Simulation summary

triclinic CuWO4 (P-1), Ir substituting for W, 1 in 4; DFT (r2SCAN) (remark: not the ground state); a-axis lattice constant: 4.641 angstrom; cell length b: 4.905 angstrom; unit-cell edge length c: 5.802 angstrom; average nearest-neighbor distance at the 6-coordinate dopant site: 1.945 angstrom; relative change in volume per atom: -1.718 %
Rb2U3S6 (C2/m, monoclinic); r2SCAN+rVV10; ΔE_f: -1.79 eV/atom
Ce2ONS (P3m1, trigonal); hybrid DFT (HSE06); calculated minimum direct band gap: 1.00 eV
Ga2Te5 (Cmc2_1, orthorhombic); DFT (r2SCAN); powder d_eff: 204 pm/V; max. d_SHG (all polarizations parallel): 331 pm/V; Miller's delta: 0.118 pm/V
KMgP (P4/nmm, tetragonal), Si_P; the study of a defect in HSE06 (on r2SCAN's structures); HSE06 donor charge transition level below the conduction band minimum: 2.13 eV; HSE06 defect acceptor level above the VBM: 0.95 eV; distance of the deepest charge transition level from the closer band edge, calculated with HSE06: 0.95 eV
Nb2Fe21B6 (Fm-3m, cubic); DFT (r2SCAN); ΔE_f: -0.17 eV/atom
C10H13NO4 (P-1); r2SCAN+rVV10; electron effective mass for density of states calculations: 8.1 m₀; conduction band effective density of states N_c at 300 K: 5.7e+20 cm⁻³; energy separation to the next conduction band: 0.00 eV; hole effective mass: 23 m₀; hole density-of-states effective mass: 10 m₀; effective DOS N_v (T = 300 K): 8.3e+20 cm⁻³
Ti4SiC3 (Pm-3m); DFT (PBEsol); aggregate compressional wave velocity V_P: 8.940 km/s; polycrystalline shear wave velocity: 5.172 km/s; Debye characteristic temperature from elastic data: 759.9 K
Ce4CI2BrCl2 (C2/m, monoclinic); hybrid DFT (HSE06); largest sphere-integrated Ce moment magnitude: 1.03 Bohr magnetons
BaMnCrO6 (P2_1/m, monoclinic); r2SCAN+U; density ρ: 4.13 g/cm3; energy relative to competing phases: 70 meV atom⁻¹
MgGeP2 (P-4m2, tetragonal), conduction-band electrons; HSE06 + SOC; highest power factor normalised by the relaxation time at 600 K with a Seebeck coefficient of magnitude no less than 100 microvolts per K: 16 ×10¹⁰ W/(m K² s); highest power factor normalised by the relaxation time at 900 K with a Seebeck coefficient of magnitude no less than 100 microvolts per K: 41 ×10¹⁰ W/(m K² s)
BaMnSiSe4 (P2_1/m, monoclinic), at 300 kelvin; r2SCAN+rVV10; κ_L ∥ a (within one 100 nm grain): 0.61 W/m·K; lattice thermal conductivity along the b axis within a single 100 nm grain: 0.93 W/m·K; phonon thermal conductivity in the c direction inside one 100 nm grain: 0.59 W/m·K
CaNi2Ga2 (P4/nmm, tetragonal); HISS; near-Fermi-level density of states (DOS, window half-width ≈ 0.2 eV): 0.414 states/eV per atom
CaPbHf2O6 (Imm2, orthorhombic), neutral Ca_Pb, 40 atoms/cell; r2SCAN+rVV10; calculated largest energy gap near the Fermi level: 3.977 eV; calculated occupied-unoccupied gap: 3.977 eV
SrCN2(01-12)/Ge(110) heterojunction, coincidence cell 2; r2SCAN+rVV10 with HSE06 band edges; valence-band offset (SrCN2 minus Ge): -2.62 eV; conduction-band offset (SrCN2 minus Ge): 1.11 eV
BaSrH3I (C2/m); DFT (r2SCAN) (remark: without LO-TO splitting); top zone-centre optical mode: 978 cm⁻¹
Y2FeIr3 (P6_3/mmc, hexagonal); DFT (r2SCAN); K_0: 177 GPa
NaCaFeF6 (P321); r2SCAN+U; convex hull distance ΔE_hull: 4 meV atom⁻¹; density ρ: 3.13 g/cm3
CuHPO4 (R-3, rhombohedral), (02-21) facet, top layer O (out of CuO), then H, 3 O, P, Cu (out of CuO), O, O, HPO, CuO, Cu, HPO, O, 2 O, 2 O, O, HPO, Cu, CuO, HPO, O, O and CuO; DFT (r2SCAN); unoccupied surface-state depth (E_c − E_ss): 0.45 eV; half the trace of the surface stress tensor (tensile positive): 0.1 N/m
Ba7Pd2In2 (Cmmm, orthorhombic); DFT (r2SCAN); ε_1 at 633 nm: -1.1; Im(ε) at 633 nm: 10
Ru(0001) on TiO2(101) (anatase structure); r2SCAN+rVV10 with HSE06 band edges; n-SBH: 0.23 eV; vs measured: Ru on TiO2 (rutile): Schottky barrier for electrons = 0.1 eV (n-type, in air)
Y4GaGe3 (Pmm2, orthorhombic); DFT (r2SCAN); ρλ along the worst axis: 67.7 ×10⁻¹⁶ Ω m²
FeCo2Pd (P3m1, trigonal); EAM (force field); elastic modulus C44: 47.70 GPa; polycrystalline Poisson's ratio ν (Hill average): 0.354; aggregate compressional wave velocity V_P: 4.983 km/s; polycrystalline shear wave velocity: 2.367 km/s; Debye characteristic temperature from elastic data: 343.1 K
Ti2InC MAX phase, valence-band holes; r2SCAN + SOC (remark: The undoped crystal's own electrons and holes change the coefficient by 10 μV/K or more up to 10²¹ per cm³ at 300 K, up to 10²¹ at 600 K and up to 10²¹ at 900 K, and the second set's often at heavier doping and lower temperature too. Those values hang on the overlap, and on giving electrons and holes the same relaxation time. r2SCAN can close a real gap. HSE06 gives these bands no gap); Seebeck coefficient S at T = 900 K and doping concentration 1e+18 cm⁻³: 19 μV/K; Seebeck coefficient S at T = 900 K and doping concentration 1e+19 cm⁻³: 19 μV/K; Seebeck coefficient S at T = 900 K and doping concentration 1e+20 cm⁻³: 19 μV/K; Seebeck coefficient S at T = 900 K and doping concentration 1e+21 cm⁻³: 20 μV/K